Simulation summary

Within PBEsol, ZrNbC2 in P4/mmm is found to have an isotropically averaged linear thermal expansion coefficient (TEC) at room temperature of 5.895 ×10⁻⁶ K⁻¹, a mode-averaged Grüneisen parameter at room temperature of 1.849, a Cp(300 K) of 75.84 J/(mol K) and an absolute entropy at 298.15 K of 67.88 J/(mol K).
As measured, MgCO3 (R-3c) has a linear thermal expansion coefficient of 11 10⁻⁶/K (calcite type, mean, one-third of volume expansion), a Grüneisen parameter of 1.32 (magnesite, 298 K), a heat capacity of 75.52 J/(mol K) (298 K) and a standard entropy of 65.7 J/(mol K) (298 K). magnesite (magnesium carbonate) (MgCO3) in R-3c was studied in PBEsol, where its isotropically averaged linear thermal expansion coefficient (TEC) at room temperature equals 10.87 ×10⁻⁶ K⁻¹, its mode-averaged Grüneisen parameter at room temperature equals 1.320, its Cp(300 K) equals 76.50 J/(mol K) and its absolute entropy at 298.15 K equals 65.45 J/(mol K).
ordered SrTe0.25S0.75 in Pm-3m was studied in PBEsol, where its one-third of the trace of the high-frequency dielectric tensor equals 5.253, its isotropically averaged linear thermal expansion coefficient (TEC) at room temperature equals 15.80 ×10⁻⁶ K⁻¹, its mode-averaged Grüneisen parameter at room temperature equals 1.626, its Cp(300 K) equals 49.08 J/(mol K), its absolute entropy at 298.15 K equals 76.54 J/(mol K) and its orientationally averaged refractive index in the long-wavelength limit equals 2.292.
LiReIr4Zn2 in P-6m2 (temperature: 300) was studied in PET-OMAD, anharmonic (SCPH), at 300 K, on a structure that the potential relaxed and DFT didn't, where its mean atomic volume at room temperature by SCPH with a machine-learned force field (MLFF) equals 13.92 A^3/atom and its vibrational entropy at 300 K by SCPH in a learned potential equals 270.4 J/(mol K).